Simulation summary

r2SCAN+rVV10 and r2SCAN gives Nb3SBr7 (space group P3m1) a frequency of the strongest Raman-active phonon of 285 cm^-1, an area percentage of the strongest Raman peak of 41, a Raman efficiency of the strongest peak of 3000 ×10⁻⁹ per cm per sr, a total Raman efficiency S_tot of 7300 ×10⁻⁹ per cm per sr and a mean optical dielectric constant of 6.28.
r2SCAN+rVV10 and r2SCAN gives triclinic Be2(BO3)(OH)·H2O (space group P1) a frequency of the strongest Raman-active phonon of 3615 cm^-1, an area percentage of the strongest Raman peak of 29, a Raman efficiency of the strongest peak of 28 ×10⁻⁹ per cm per sr, a total Raman efficiency S_tot of 97 ×10⁻⁹ per cm per sr and a mean optical dielectric constant of 2.42.
r2SCAN predicts that rhombohedral CaY2ZrO6 (space group R3) has a frequency of the strongest Raman-active phonon of 496 cm^-1, an area percentage of the strongest Raman peak of 26, a Raman efficiency of the strongest peak of 78 ×10⁻⁹ per cm per sr, a total Raman efficiency S_tot of 300 ×10⁻⁹ per cm per sr and a mean optical dielectric constant of 3.87.
r2SCAN predicts that orthorhombic CaHfS3 (space group Pnma) has a frequency of the strongest Raman-active phonon of 241 cm^-1, an area percentage of the strongest Raman peak of 26, a Raman efficiency of the strongest peak of 560 ×10⁻⁹ per cm per sr, a total Raman efficiency S_tot of 2200 ×10⁻⁹ per cm per sr and a mean optical dielectric constant of 7.51.
r2SCAN predicts that orthorhombic SrBiO2Br (space group Cmcm) has a frequency of the strongest Raman-active phonon of 540 cm^-1, an area percentage of the strongest Raman peak of 25, a Raman efficiency of the strongest peak of 210 ×10⁻⁹ per cm per sr, a total Raman efficiency S_tot of 850 ×10⁻⁹ per cm per sr and a mean optical dielectric constant of 4.09.
r2SCAN gives cubic PdAl2 (space group Fm-3m) a frequency of the strongest Raman-active phonon of 279 cm^-1.
r2SCAN gives aeschynite-type CaTa2O6 a frequency of the strongest Raman-active phonon of 680 cm^-1, an area percentage of the strongest Raman peak of 26, a Raman efficiency of the strongest peak of 290 ×10⁻⁹ per cm per sr, a total Raman efficiency S_tot of 1100 ×10⁻⁹ per cm per sr and a mean optical dielectric constant of 4.55.
r2SCAN gives orthorhombic TlCu2TaS4 (space group Ama2) a frequency of the strongest Raman-active phonon of 432 cm^-1, an area percentage of the strongest Raman peak of 19, a Raman efficiency of the strongest peak of 720 ×10⁻⁹ per cm per sr, a total Raman efficiency S_tot of 3800 ×10⁻⁹ per cm per sr and a mean optical dielectric constant of 6.01.
r2SCAN gives AgScSeS (space group R3m) a frequency of the strongest Raman-active phonon of 50 cm^-1, an area percentage of the strongest Raman peak of 49, a Raman efficiency of the strongest peak of 3000 ×10⁻⁹ per cm per sr, a total Raman efficiency S_tot of 6100 ×10⁻⁹ per cm per sr and a mean optical dielectric constant of 8.02.
r2SCAN predicts that orthorhombic AgB3O5 (space group Pna21) has a frequency of the strongest Raman-active phonon of 98 cm^-1, an area percentage of the strongest Raman peak of 28, a Raman efficiency of the strongest peak of 46 ×10⁻⁹ per cm per sr, a total Raman efficiency S_tot of 160 ×10⁻⁹ per cm per sr and a mean optical dielectric constant of 3.27.
r2SCAN+rVV10 and r2SCAN predicts that AgAlSiSe4 (space group I-4) has a frequency of the strongest Raman-active phonon of 181 cm^-1, an area percentage of the strongest Raman peak of 20, a Raman efficiency of the strongest peak of 940 ×10⁻⁹ per cm per sr, a total Raman efficiency S_tot of 4600 ×10⁻⁹ per cm per sr and a mean optical dielectric constant of 6.35.
r2SCAN gives Ca2Zr7O16 (space group R-3) a frequency of the strongest Raman-active phonon of 192 cm^-1, an area percentage of the strongest Raman peak of 12, a Raman efficiency of the strongest peak of 72 ×10⁻⁹ per cm per sr, a total Raman efficiency S_tot of 590 ×10⁻⁹ per cm per sr and a mean optical dielectric constant of 4.48.